Simulation summary

When AuBiO6Sr2 (space group C2/m) is calculated with MACE-MPA-0 (machine-learned potential), the unit cell volume (20 atoms) is 315.2 Å³ and the volume per atom is 15.76 Å³.
When S2SeZn3 (space group Cmc21) is calculated with HSE06, the unit cell volume is 503.8 Å³, the number of formula units Z is 4 and the volume per atom is 20.99 Å³.
When GeSi3C3Sn (space group P3m1) is calculated with GFN1-xTB (tight binding), the cell volume (8 atoms) is 114.6 Å³.
When Ni2AuIn (space group Pm-3m) is calculated with r²SCAN, the conventional cell volume is 230.9 Å³ and the number of atoms in the cell is 16.
We ran PBEsol on O4SeTe (space group Ima2) and found that its unit cell volume (24 atoms) is 368.2 Å³.
When O6RbScSe2 (space group P63mc) is calculated with PBE, the volume of the conventional unit cell is 356.8 Å³ and the number of atoms in the cell is 20.
We ran r²SCAN on Ba2NiRuTe6 (space group P-1) and found that its unit cell volume is 2578 Å³, its number of atoms in the cell is 80 and its volume per atom is 32.23 Å³.
We ran r²SCAN on BiCd2O6Y (space group R3) and found that its volume of the unit cell (hexagonal axes) is 417.2 Å³ and its number of atoms in the cell is 30.
We ran PET-OMAD-S (machine-learned potential) on cadmium germanium arsenide (CdGeAs2) (space group P-4m2) and found that its unit-cell volume (4 atoms) is 100.7 Å³.
We ran PET-OMat-S (machine-learned potential) on BCMn4 (space group P4/mbm) and found that its unit cell volume (Z = 4) is 209.7 Å³ and its volume per atom is 8.738 Å³.
We ran r²SCAN on B2 InRh and found that its conventional cell volume (2 atoms) is 33.05 Å³ and its volume per atom is 16.53 Å³.
We ran r2SCAN+U on NaNbF6 (space group Fm-3m) and found that its volume of the conventional unit cell is 582.4 Å³ and its number of formula units Z is 4.
When BrMgS2Sb (space group C2/m) is calculated with HSE06, the cell volume V is 478.4 Å³ and the number of atoms in the cell is 20.
We ran r²SCAN on In6MgZr (space group P4/mmm) and found that its cell volume V (Z = 1) is 183.9 Å³.
When O2SnV (space group P-3) is calculated with r2SCAN+U+rVV10, the unit-cell volume (Z = 6) is 397.9 Å³.
We ran rVV10 on gold(I) cyanide (AuCN) (space group P6mm) and found that its cell volume V (3 atoms) is 51.41 Å³ and its volume per atom is 17.14 Å³.
We ran B3LYP on Al8BGa3P12 (space group P1) and found that its cell volume V (24 atoms) is 483.6 Å³ and its volume per atom is 20.15 Å³.
We ran PBEsol on BaCu2O3 (space group Cmmm) and found that its unit cell volume is 175.6 Å³ and its number of atoms in the cell is 12.
When AsGaInSb (space group P3m1) is calculated with PET-MAD-S 1.6 (machine-learned potential), the unit cell volume is 115.2 Å³, the number of atoms in the cell is 4 and the volume per atom is 28.80 Å³.
We ran PBEsol on Hg4SSe2Te (space group R3m) and found that its unit cell volume (hexagonal axes) is 702.8 Å³ and its number of atoms in the cell is 24.
When rock-salt indium arsenide is calculated with r²SCAN, the unit cell volume is 183.7 Å³, the number of formula units Z is 4 and the volume per atom is 22.96 Å³.
We ran r2SCAN+U on Ca2Cr2MnO8V (space group Pc) and found that its volume of the unit cell is 292.6 Å³ and its number of formula units Z is 2.
When NaO6Te2 (space group Fd-3m) is calculated with MACE-MPA-0 (machine-learned potential), the unit-cell volume is 1155 Å³ and the number of formula units Z is 8.
We ran PET-OMat-S (machine-learned potential) on BaAg2GeS3Se (space group P21) and found that its cell volume V is 409.3 Å³ and its number of formula units Z is 2.
When YSc5N6 (space group P-3m1) is calculated with PBEsol, the unit-cell volume (12 atoms) is 140.3 Å³ and the volume per atom is 11.69 Å³.
When HfTe4Cl6 (space group P-1) is calculated with rev-vdW-DF2, the unit cell volume (11 atoms) is 335.4 Å³.
We ran r²SCAN on As3Ga2In4P3 (space group P3m1) and found that its volume of the unit cell (Z = 1) is 302.4 Å³.
When C3FN (space group P21/m) is calculated with HSE06+D3, the volume of the unit cell (Z = 2) is 163.4 Å³.
We ran PET-MAD-S 1.6 (machine-learned potential) on BaRaSe3Sr (space group C2/m) and found that its unit cell volume (Z = 4) is 857.4 Å³ and its volume per atom is 35.72 Å³.
When GdLiMgSn (space group F-43m) is calculated with r²SCAN, the volume of the unit cell (16 atoms) is 354.7 Å³.
When MgPdPtSn (space group F-43m) is calculated with SCAN+rVV10, the unit cell volume (16 atoms) is 260.2 Å³.
We ran r²SCAN on zinc-blende CdTe (space group F-43m) and found that its volume of the unit cell is 282.0 Å³ and its number of atoms in the cell is 8.